- θ-alumina: HSE06 calculated band gap 6.57 eV [experimental value: band gap 7.4 eV (θ)]
- cubic ScCu3 in Pm-3n: r²SCAN DOS at EF 0.047 per eV per atom
- cubic CuBC4N4 (copper(I) tetracyanoborate) in P-43m, -4.5% uniaxial strain along [001], other dimensions held: r2SCAN+D4 softest optical mode frequency at q = 0 (negative if unstable) 10.22 cm-1, relative permittivity εr (electronic contribution, averaged over directions) 3.246, static refractive index n(0) averaged over directions 1.802, extraordinary minus ordinary refractive index -0.035
- orthorhombic Na2Ga2SiS6 in Fdd2: HSE06 calculated band gap 4.02 eV [experimental value: band gap 3.93 eV (orthorhombic)]
- La5Si3 contact on Si(001), with interfacial O: r²SCAN specific interfacial energy -1.01 J m⁻²
- Zr2SnC MAX phase in P63/mmc: r²SCAN C33 247 GPa, C44 95.4 GPa, C66 85.9 GPa
- tetragonal ZrNi9Sb2 in P4/mmm: r²SCAN DOS at EF 0.62 per eV per atom
- BaGeF6(01-12) [R-3m] grown on BaTiO3(11-20) [R3m]: r2SCAN+rVV10 with HSE06 band edges band offset VBM(BaGeF6) − VBM(BaTiO3) -3.73 eV, band offset CBM(BaGeF6) − CBM(BaTiO3) 1.16 eV